First-principles data

Crystal & Symmetry & Functional & Result \\
\hline
Y-Sc-Al compound Y$_{3}$ScAl$_{8}$ & R3m, no. 160 & r²SCAN & E above hull 7 meV/atom; cohesive energy per atom 4.32 eV/atom; total density of states (TDOS) at E$_{F}$ 0.57 per eV per atom; bare Sommerfeld coefficient 16.1 mJ/(mol K²); ρ 3.71 g cm⁻³ \\
Li3Hg2PtO6 & C2/m & r²SCAN & E above hull 116 meV/atom; cohesive energy per atom 3.41 eV/atom; total density of states (TDOS) at E$_{F}$ 0.34 per eV per atom; bare Sommerfeld coefficient 9.6 mJ/(mol K²); ρ 8.54 g cm⁻³; formation energy per atom including spin-orbit coupling -1.048 eV/atom \\
Ca-Au-Zn compound CaAu$_{2}$Zn$_{3}$ & C2/m, no. 12 & r²SCAN & E above hull 61 meV/atom; cohesive energy per atom 2.65 eV/atom; total density of states (TDOS) at E$_{F}$ 0.29 per eV per atom; bare Sommerfeld coefficient 4.14 mJ/(mol K²); ρ 8.94 g cm⁻³; formation energy per atom including spin-orbit coupling -0.437 eV/atom \\
Mg-In-Ga compound Mg$_{12}$InGa$_{6}$ & R$\bar{3}$, no. 148 & r²SCAN & E above hull 75 meV/atom; cohesive energy per atom 2.18 eV/atom; total density of states (TDOS) at E$_{F}$ 0.35 per eV per atom; bare Sommerfeld coefficient 15.8 mJ/(mol K²); ρ 3.61 g cm⁻³ \\
ruthenium copper phosphide (RuCuP) & Pmn2$_{1}$, no. 31 & r²SCAN & E above hull 44 meV/atom; cohesive energy per atom 4.90 eV/atom; total density of states (TDOS) at E$_{F}$ 0.21 per eV per atom; bare Sommerfeld coefficient 1.44 mJ/(mol K²); ρ 7.75 g cm⁻³ \\
Mg-Ag-In compound Mg$_{3}$Ag$_{4}$In & R$\bar{3}$m, no. 166 & r²SCAN & E above hull 0.0 meV/atom; cohesive energy per atom 2.56 eV/atom; total density of states (TDOS) at E$_{F}$ 0.24 per eV per atom; bare Sommerfeld coefficient 4.48 mJ/(mol K²); ρ 6.99 g cm⁻³ \\
Ta-W-Zn compound TaWZn$_{4}$ & F$\bar{4}$3m, no. 216 & r²SCAN & E above hull 14 meV/atom; cohesive energy per atom 3.70 eV/atom; total density of states (TDOS) at E$_{F}$ 0.33 per eV per atom; bare Sommerfeld coefficient 4.62 mJ/(mol K²); ρ 12.36 g cm⁻³; formation energy per atom including spin-orbit coupling -0.064 eV/atom \\
Cu$_{2}$SeSnTe$_{3}$Zn & Cm, no. 8 & r²SCAN+rVV10 & E above hull 42 meV/atom; cohesive energy per atom 3.24 eV/atom; total density of states (TDOS) at E$_{F}$ 0.02 per eV per atom; bare Sommerfeld coefficient 0.40 mJ/(mol K²); ρ 5.99 g cm⁻³; formation energy per atom including spin-orbit coupling -0.286 eV/atom \\